formula  symmetry  functional  remark  result
LiMg₂Al₂PTe₄  P2₁  HSEsol  -  unit-cell volume (Z = 2) 566.0 Å³; volume per atom 28.30 Å³
Pd₅InAs  P4/mmm  r²SCAN  -  conventional cell volume (Z = 1) 113.1 Å³
KLaTiO₄  P4/nmm  MACE-MPA-0 (machine-learned potential)  -  volume of the conventional unit cell 204.7 Å³; number of atoms in the cell 14; volume per atom 14.62 Å³
Mg₃ZnSe₄  P4̄3m  r²SCAN  -  cell volume V 202.4 Å³; number of formula units Z 1
NbVMoRu  P4mm  r²SCAN  -  volume of the unit cell (Z = 1) 60.24 Å³
KAgZnSe₂  Cmme  r2SCAN+rVV10  -  unit cell volume 521.6 Å³; number of atoms in the cell 20
Ca₃Sc₄O₈  P4₃32  r²SCAN  -  conventional cell volume (60 atoms) 757.2 Å³; volume per atom 12.62 Å³
GaAlP₂  R3m  GFN1-xTB (tight binding)  -  volume of the conventional unit cell (hexagonal axes) 276.3 Å³; number of formula units Z 3
CaZrCd₄Sb₄  P2/m  PET-OMAD-S (machine-learned potential)  doubtful: it relaxed to a cell whose proportions differ from the given one's by over 8%  volume of the unit cell (Z = 1) 264.0 Å³
1T-NiTe2  P-3m1  r2SCAN+SOC  -  conventional cell volume (3 atoms) 70.38 Å³
MgPdPtZn  I4̄m2  r²SCAN  -  volume of the conventional unit cell 117.5 Å³; number of formula units Z 2
In4Al2P3As3  P3m1  PET-OMAD-S (machine-learned potential)  -  unit cell volume (Z = 1) 299.9 Å³; volume per atom 24.99 Å³
FeScO₃  R3m  r2SCAN+U  -  unit-cell volume (hexagonal axes) 169.5 Å³; number of atoms in the cell 15
PrOI  P4/nmm  PBE  -  cell volume V 177.3 Å³; number of atoms in the cell 6
W2Nb  I4/mmm  rSCAN  -  volume of the unit cell (6 atoms) 98.66 Å³
Zr₂Co₂Au  P4/mbm  r²SCAN  -  unit-cell volume 164.3 Å³; number of formula units Z 2
SrZn₄  I4/mmm  r²SCAN  -  unit cell volume (Z = 2) 200.4 Å³
KLiMgTe₂  I4̄m2  r²SCAN  -  volume of the unit cell 310.3 Å³; number of formula units Z 2; volume per atom 31.03 Å³
Zr₂TiSn₂Se₁₀  C2/m  rVV10  -  unit cell volume 778.2 Å³; number of formula units Z 2
Be₂F₃I  Cm  r2SCAN+rVV10  -  unit cell volume (Z = 2) 225.5 Å³
ScAg₃Hg₂  C2/m  r²SCAN  -  volume of the conventional unit cell (Z = 2) 232.2 Å³; volume per atom 19.35 Å³
CaMg₂  I4/mmm  PET-OMAD-S (machine-learned potential)  -  unit cell volume 165.1 Å³; number of atoms in the cell 6
Ag16In15SbSe16S16  C2  HSEsol  -  volume of the unit cell 3261 Å³; number of formula units Z 2
W₂CoNi  Pmmm  PBE  -  cell volume V (Z = 1) 53.12 Å³